DFT results

Np2Co2In in P4/mbm | r²SCAN | magnetisation 0.73 T | spin polarisation at Fermi level 56 %